Calculated properties

r2SCAN gives BaPb3Rh3 (R-3m) a cell volume (hexagonal axes) of 507.8 Å³ and a number of formula units Z of 3.
r2SCAN gives CuNi2Pd3 (P4/mmm) a conventional cell volume of 78.24 Å³ and a number of atoms in the cell of 6.
PBEsol gives Pb2CuO4 (I4/mmm) a unit cell volume (Z = 2) of 179.7 Å³.
r2SCAN predicts that Mo3Ta2Ti (P4/mmm) has a unit cell volume of 98.44 Å³, a number of atoms in the cell of 6 and a volume per atom of 16.41 Å³.
PBEsol predicts that As4HgIn4S (R3m) has a conventional cell volume (hexagonal axes) of 830.9 Å³, a number of atoms in the cell of 30 and a volume per atom of 27.70 Å³.
r2SCAN predicts that HfPt5Sc (P4/mmm) has a volume of the conventional unit cell (7 atoms) of 123.2 Å³.
r2SCAN gives KGa2VO6 (C2/c) a conventional cell volume (Z = 4) of 577.2 Å³.
PET-MAD-S 1.6 (machine-learned potential) gives Cu3PSe4 (copper selenophosphate) (P-43m) a cell volume V (8 atoms) of 163.9 Å³.